Calculated properties

* BaPd$_{2}$Ge$_{3}$ (Cmcm, orthorhombic): r2SCAN real permittivity ε′ at 633 nm -3.9, ε$_{2}$ at 633 nm 13
* WMo$_{5}$ (Cmmm, orthorhombic): r2SCAN plasma energy 7.80 eV, rms electron group velocity at E$_{F}$ 8.36 ×10⁵ m/s, ρ$_{0λ}$ product 7.14 ×10⁻¹⁶ Ω m², smallest principal plasma frequency 7.61 eV, plasma frequency along the direction where it is highest 7.94 eV, figure of merit ρλ along the optimal transport axis 6.82 ×10⁻¹⁶ Ω m²
* RbAuS (Cmcm), on the lattice of CsAuS: HSE06 calculated lowest direct band-gap energy E$_{dir}$ 2.922 eV
* monoclinic HfO2 (P21/c), Ca on Hf's site next to F on O's site: HSE06 (remark: the host may rearrange around Ca_Hf–F_O(+1)) metastable (+1/0) CTL above the VBM 1.20 eV, metastable (+1/0) CTL below the CBM 4.49 eV
* In$_{3}$SnBr$_{5}$ (P2$_{1}$2$_{1}$2$_{1}$, orthorhombic): r2SCAN+SOC valence-band spin splitting 23 meV, valence-band linear Rashba/Dresselhaus spin-splitting coefficient 0.20 eV Å, spin-orbit-induced spin splitting in the conduction band 72 meV
* Fd-3m La2Hf2O7(110) on Fd-3m C(110): r2SCAN+rVV10 with HSE06 band edges ΔE$_{v}$ (La$_{2}$Hf$_{2}$O$_{7}$ relative to C) -1.48 eV, ΔE$_{c}$ (La$_{2}$Hf$_{2}$O$_{7}$ relative to C) -0.885 eV
* Ru$_{2}$AuAl$_{3}$ (Cmmm, orthorhombic): PET-OMAD-S (machine-learned potential) lowest zone-centre optic mode frequency (negative when imaginary) 111.1 1/cm
* Cs$_{3}$CdH$_{5}$ (I4/mcm, tetragonal), point defect Ba$_{Cs}$ (8-fold site), site fraction 1/24: PBEsol calculated maximum gap around the Fermi energy 2.307 eV, calculated energy of the lowest unoccupied state relative to the highest occupied state 0.000 eV
* ZnSe (110)/AlInAs$_{2}$ (100) [zincblende (110)] interface: r2SCAN+rVV10 work of separation 1.43 J/m2, closest approach of atoms across the junction 2.41 Å, potential step due to the interface dipole -0.17 eV
* Sr$_{2}$B$_{2}$S$_{5}$ (P1, triclinic): r2SCAN (remark: signs depend on the cell's orientation) nonlinear optical coefficient d$_{16}$ -1.82 pm/V, nonlinear optical coefficient d$_{31}$ -1.74 pm/V, nonlinear optical coefficient d$_{14}$ -0.92 pm/V, nonlinear optical coefficient d$_{11}$ -0.86 pm/V
* Hf$_{2}$N$_{2}$S (Immm, orthorhombic), 600 K: r2SCAN lattice thermal conductivity κ$_{L}$ 7.3 W/(m K), lattice thermal conductivity κ$_{pure}$ of isotopically pure material 7.4 W/(m K), lattice thermal conductivity of a polycrystal with 100 nm grains 5.0 W/(m K), lattice thermal diffusivity 3.1 mm²/s, C$_{V}$ 2.33 MJ/(m³ K), heat-capacity-weighted anharmonic phonon linewidth as a percentage of frequency 3.5
* Be$_{3}$SiB$_{2}$ (I-42d, tetragonal): HSE06 calculated minimum vertical gap between the valence and conduction bands 0.48 eV
* β-gallium oxide, Ge interstitial migration, q=+4: HSE06 (remark: In r2SCAN a form with the displaced host atom further from the guest, or the host further rearranged, lies up to 0.1 eV below the lowest compact form) E$_{mig}$ along [0 0 1] 0.87 eV
* zinc aluminate spinel: GW (G₀W₀@r2SCAN) calculated lowest direct band-gap energy E$_{dir}$ 6.894 eV
* Pb$_{5}$SeTe$_{4}$ (C2/m, monoclinic): r2SCAN calculated lowest direct band-gap energy E$_{dir}$ 0.989 eV
* Sr$_{2}$Zn$_{15}$Al$_{2}$ (R-3m, rhombohedral): r2SCAN Zn–Zn nearest-neighbor distance 2.59 Å, Al–Al nearest-neighbor distance 2.61 Å, shortest Sr–Al distance 3.20 Å
* PdCoO$_{2}$ (0001)/SnWO$_{4}$ (010) interface: r2SCAN+rVV10 d$_{min}$ (film–substrate) 2.10 Å, interfacial dipole shift 3.80 eV
* LaSeF (Pnma), at 300 K: r2SCAN+rVV10 cubic-to-harmonic force ratio in percent at classical thermal displacements 19, 4ph percentage of the scattering rate of heat-carrying modes 17, percentage contribution of tunneling to thermal conductivity 6
* C$_{14}$H$_{19}$NO$_{2}$ (P2$_{1}$, monoclinic): r2SCAN+rVV10 shifted to the HSE06 gap energy at which direct absorption first reaches 1 per micrometre 4.35 eV, calculated absorption onset relative to the band gap 0.01 eV, energy at which direct absorption first reaches 10 per micrometre 5.21 eV, direct-transition absorption coefficient α(589 nm) 0.00 per μm, theoretical maximum power conversion efficiency of a 0.5 μm thick solar cell from direct absorption 0.0 %
* SrPd2AsP (I4mm): r2SCAN reflectance dip wavelength 490 nm, reflectivity at the bottom of the spectral dip 38 %
* Pr$_{2}$Pd$_{2}$In (P4/mbm, tetragonal): r2SCAN reflectance dip wavelength 410 nm, reflectivity at the bottom of the spectral dip 45 %
* Cd$_{2}$MgSbBi (Cmc2$_{1}$, orthorhombic): PBEsol average DOS within approximately ±0.2 eV of the Fermi level 0.447 states/eV per atom, arithmetic mean of the Voigt and Reuss shear moduli 6.73 GPa, VRH-averaged elastic modulus E 19.25 GPa, Poisson's ratio (Voigt–Reuss–Hill average) 0.430, isotropic aggregate V$_{P}$ 2.660 km/s, aggregate shear-wave velocity V$_{S}$ 0.932 km/s
* TiRh$_{2}$P$_{12}$ (C2/c, monoclinic): r2SCAN P–P nearest-neighbor distance 2.18 Å, shortest Rh–P distance 2.35 Å, shortest Ti–P distance 2.59 Å
* Sr(111) on YF3(010) (β-YF3 structure): r2SCAN+rVV10 (remark: this method failed its lab check) work of separation 0.55 J/m2, min(W$_{sep}$, 2γ_metal) 0.55 J/m2, contact angle θ 74 °
* TiTa$_{2}$C$_{3}$ (C2/m, monoclinic): TM average DOS within approximately ±0.4 eV of the Fermi level 0.299 states/eV per atom
* Ca$_{2}$Pt$_{6}$Si (C2/m, monoclinic): r2SCAN bulk modulus B$_{0}$ 158 GPa
* NiPd$_{3}$Sb$_{8}$ (R-3, rhombohedral): r2SCAN absorption cross section per unit volume of a small sphere in water from 400 to 700 nm 9.5 μm²/μm³, absorption cross section per unit volume of a small sphere in water from 700 to 1350 nm 2.8 μm²/μm³
* GaAlSb$_{2}$ (R3m, rhombohedral): DD-r2SCANH with spin-orbit coupling calculated VBM–CBM gap 0.78 eV
* CsRb$_{2}$NpF$_{6}$ (C2/m, monoclinic): r2SCAN effective mass m$_{n}$* for electrons 14° away from the a axis 0.51 m_0, conduction-band effective mass along b 0.53 m_0, electron effective mass at 14° from c* 0.58 m_0
* Ti4Si (P4/nmm): r2SCAN (remark: the magnetic order is undecided) maximum on-site magnetic moment 0.89 μB, saturation magnetization 0.07 T, absolute spin polarisation at the Fermi level 6 %, FM stabilisation energy against the most favourable competing order -44 meV per magnetic atom
* rock-salt cesium iodide, CB electrons: HSE06+SOC thermopower S with 1e+18 carriers/cm³ at 300 K -356 μV/K, thermopower S with 1e+19 carriers/cm³ at 300 K -171 μV/K, thermopower S with 1e+20 carriers/cm³ at 300 K -50 μV/K
* Ti$_{2}$MnIr$_{2}$AuGa$_{2}$ (Pmm2, orthorhombic): r2SCAN total magnetic moment per atom 0.00 μB per atom